r²SCAN predicts that full-Heusler YPd2Sb has a magnetic moment of 0.00 μB per atom.
HSE predicts that Na3MnGa3O8 (R-3m) has a calculated least direct gap of 4.19 eV.
r2SCAN+rVV10 shifted to the HSE06 gap gives In2Te2S (C2/m) a calculated onset above band gap of 0.31 eV, an onset of direct absorption at 10 per μm of 2.83 eV, a direct absorption at 589 nm of 0.50 per μm and an efficiency of an ideal solar cell 0.5 μm thick by direct absorption of 16.3 %.
r²SCAN gives Y3RhGa5 (P-62m) an elastic constant (C11) of 159 GPa, an elastic constant (C12) of 48.6 GPa, an elastic constant (C13) of 63.4 GPa, an elastic constant (C33) of 177 GPa and an elastic constant (C44) of 81.3 GPa.
r²SCAN predicts that LuZrMnB6 (Pbam) has a magnetic moment of 0.00 μB per atom.
r²SCAN predicts that Nb2SeSBr2 (Imm2) has a hole mass (along b) of 4.2 m_e, a hole mass (along a) of 4.9 m_e and a hole mass (along c) of 9.3 m_e.
r²SCAN gives Bi2MgSnO6 (R3) a powder d of 8.49 pm/V, a largest d with pump and harmonic polarised alike of 11.8 pm/V and a Miller ratio of 0.121 pm/V.
r²SCAN gives MgAu2Zn4 (P42/mnm) a mean Bader basin volume (Mg) of 6.8 Å³, a mean Bader basin volume (Au) of 27.0 Å³ and a mean Bader basin volume (Zn) of 13.9 Å³.
r2SCAN with spin–orbit coupling predicts that CuAlTeSe (Cc) has a undoped conductivity over relaxation time (900 K) of 0.00053 ×10¹⁸ per Ω m s.
r2SCAN+U gives Ba2NiNbO6 (Fm-3m) a site moments (Ni) of 1.38 μB, a site moments (Nb) of 0.03 μB and a site moments (O) of -0.08 μB.
r2SCAN+rVV10 with HSE06 band edges gives the I4/mcm TiSb2 (101)/Pnma YF3 (010) contact (remark: this method failed a lab check: a barrier's change between two metals on one substrate) an electron barrier of 3.34 eV and a hole barrier of 6.97 eV.
r²SCAN predicts that La2Rh4InSn3 (P-4m2) has a density of states within about 0.4 eV of the Fermi level of 0.646 states/eV per atom.